Simulation summary

BaYCuS3 (P21/m) was studied in DFT-r2SCAN, where its valence-band separation E_v1 − E_v2 equals 0.11 eV.
MoReN (P63mc) was studied in DFT-r2SCAN, where its calculated density equals 14.08 g cm⁻³, its formation energy ΔE_cp relative to the most competing phases equals 91 meV per atom, its cohesive energy per atom equals 6.27 eV atom⁻¹ and its N(E_F) equals 0.27 per eV per atom.
Within DFT-r2SCAN, Sr2CaSbO6 (P21/c) is found to have a mean Bader effective charge Q_B of Sr of 1.63 e, a mean Bader effective charge Q_B of Ca of 1.58 e, a mean Bader effective charge Q_B of Sb of 3.05 e and a mean Bader effective charge Q_B of O of -1.32 e.
RbPbGaF6 (P312) was studied in DFT-r2SCAN, where its m_e* in the ab plane equals 1.5 mₑ and its electron effective mass along the c axis equals 0.82 mₑ.
The point defect V_Bi^{0} in La5Au2Bi (I4/mcm) (Bi-rich) was studied in r2SCAN+rVV10, where its energy of formation equals 3.3 eV.
InAlSe2 (I4/mcm) (T = 300 K) was studied in r2SCAN+rVV10, where its cubic force at classical thermal amplitudes (% of harmonic) equals 18, its percentage of the inverse lifetime of heat-carrying phonons due to four-phonon collisions equals 23 and its tunnelling contribution as a percentage of thermal conductivity equals 6.
Ba2CaPd4In3 (P-4m2) was studied in DFT-r2SCAN, where its occupation n_5p per Ba atom equals 6.0, its mean energy of the filled barium 5p states measured from the Fermi level equals -13.88 eV, its occupation n_4d per Pd atom equals 9.5, its mean energy of the filled palladium 4d states measured from the Fermi level equals -2.91 eV, its occupation n_5s per In atom equals 1.4 and its mean energy of the filled indium 5s states measured from the Fermi level equals -5.54 eV.
Nb2Co4Al3 (P-3m1) was studied in DFT-PBEsol, where its ΔE_f equals -0.3 eV atom⁻¹.